{"formula": "Se2S", "sg": "C2", "case": "S vacancy", "xc": "HSE", "remark": "From another starting structure this defect rearranged the whole cell, so a lower form exists, its energies are upper limits, and its levels may be wrong", "charge-state transition level (0/+1) referenced to the VBM [eV]": 0.44, "donor ionization energy (0/+1) [eV]": 1.61, "acceptor ionization energy (-1/0) [eV]": 0.91, "charge-state transition level (-1/0) under the CBM [eV]": 1.13, "charge-state transition level (-2/-1) referenced to the VBM [eV]": 1.54, "charge-state transition level (-2/-1) under the CBM [eV]": 0.51}
{"formula": "glassy Ti0.3333O0.6667", "case": "Lu_Ti, site-to-site average", "xc": "HSE", "remark": "this method failed its lab check; a learned potential made the glass", "acceptor ionization energy (-1/0) [eV]": 1.10, "charge-state transition level (-1/0) under the CBM [eV]": 3.14}
{"formula": "Na2CaZrSi2O7F2", "sg": "P21/c", "case": "P on Si's site, site 4e at 0.1 0.12 0.67", "xc": "HSE", "charge-state transition level (-1/+1) referenced to the VBM [eV]": 5.15, "charge-state transition level (-1/+1) under the CBM [eV]": 1.58}
{"formula": "RbNaS", "sg": "P4/nmm", "case": "Mg_Na", "xc": "r2SCAN+rVV10 with HSE06 band edges", "remark": "further charges may be stable", "charge-state transition level (0/+1) referenced to the VBM [eV]": 3.39, "donor ionization energy (0/+1) [eV]": 0.08}
{"formula": "Hf7ZrO16", "sg": "P1", "case": "Nb on Hf's site, site 1a at 0.02 0.02 0.5", "xc": "r2SCAN with HSE06 band edges", "acceptor ionization energy (-1/0) [eV]": 4.21}
{"formula": "strontium nitride fluoride", "sg": "Fd-3m", "case": "Sr_i", "xc": "DD-RSH-CAM", "remark": "further charges may be stable", "charge-state transition level (+1/+2) referenced to the VBM [eV]": 2.30, "charge-state transition level (+1/+2) under the CBM [eV]": 1.00}
{"formula": "strontium stannate", "sg": "Cmcm", "case": "Nd_Sr", "xc": "r2SCAN with HSE06 band edges", "remark": "4f levels left out", "charge-state transition level (0/+1) referenced to the VBM [eV]": 4.09, "donor ionization energy (0/+1) [eV]": 0.03}
{"formula": "Ga5P3Se3", "sg": "Pmm2", "case": "P_Se, 2h site at (0.5, 0.34, 0.73)", "xc": "DD-RSH-CAM", "remark": "further charges may be stable", "acceptor ionization energy (-1/0) [eV]": 0.39, "charge-state transition level (-1/0) under the CBM [eV]": 1.42}